{"formula": "Ba2AgAs", "sg": "R3m", "xc": "WC", "unit cell volume (hexagonal axes, Z = 3) [Å³]": 450.7}
{"formula": "Nb₂Mo₂C₃", "sg": "I4/mmm", "xc": "r2SCAN meta-GGA", "unit cell volume (Z = 2) [Å³]": 166.7, "volume per atom [Å³]": 11.91}
{"formula": "TaNbN₂", "sg": "Cm", "xc": "r2SCAN meta-GGA", "unit cell volume [Å³]": 209.1, "number of formula units Z": 4}
{"formula": "RbSr(CO₃)F", "sg": "P6̄m2", "xc": "r2SCAN meta-GGA", "unit cell volume [Å³]": 116.2, "number of formula units Z": 1}
{"formula": "Au₂TeS₃", "sg": "Cc", "xc": "GGA-PBEsol", "unit cell volume [Å³]": 546.4, "number of formula units Z": 4}
{"formula": "AuCu₈", "sg": "I4/mmm", "xc": "EAM (force field)", "unit cell volume [Å³]": 221.2, "number of formula units Z": 2}
{"formula": "TaTiN₂", "sg": "Imm2", "xc": "PW91", "unit cell volume (8 atoms) [Å³]": 83.48, "volume per atom [Å³]": 10.44}
{"formula": "calcite-type MgCO₃", "xc": "r2SCAN0", "unit cell volume (hexagonal axes, Z = 6) [Å³]": 273.3}
{"formula": "BaRh₂Mg₃", "sg": "P6/mmm", "xc": "r2SCAN meta-GGA", "unit cell volume (Z = 1) [Å³]": 132.4}
{"formula": "SrGa₄O₇", "sg": "C2/c", "xc": "HSE06 hybrid DFT", "unit cell volume [Å³]": 686.9, "number of formula units Z": 4}
{"formula": "Li₂RbPS₄", "sg": "I4̄2m", "xc": "vdW-DF-C09", "unit cell volume [Å³]": 350.6, "number of atoms in the cell": 16}
{"formula": "ordered RbZnAs₀.₅Sb₀.₅", "sg": "P6̄m2", "xc": "GAM", "unit cell volume (6 atoms) [Å³]": 205.1}